Computed values

We ran PBEsol+DMFT on rhombohedral Fe6C3N2 (R-3m, rhombohedral) (external pressure of 6 GPa) and found that its electronic specific heat coefficient is 39.94 mJ/(mol K²). When tetragonal Sc2CoAl4Ge2 (I4/mmm, tetragonal) is calculated with PBEsol+DMFT, the electronic specific heat coefficient is 5.355 mJ/(mol K²). When CoIn4 (Pm-3m) is calculated with PBEsol+DMFT, the electronic specific heat coefficient is 6.170 mJ/(mol K²). When rhombohedral Cr3Se4 (R-3, rhombohedral) is calculated with PBEsol+DMFT, the electronic specific heat coefficient is 12.054 mJ/(mol K²).